Calculated properties

Formula  Symmetry  System  Method  Result
CdTe  #216  Be interstitial migration, zinc-blende, q=+2  DFT-r2SCAN  migration barrier (in all three dimensions) 0.75 eV
FeMoV4  #123  -  DFT-r2SCAN  Neel temperature 871 K; mean field temperature 1400 K; Curie Weiss temperature -2090 K; magnon bandwidth 642 meV; fastest magnon speed 140 km/s
C9H7NaO7  P-1  -  r2SCAN+rVV10  computed least direct gap 3.56 eV
(101) CHf2In2Ti4 surface  #139  9.8 Å slab  vdW-DF3-opt2  work function 4.49 eV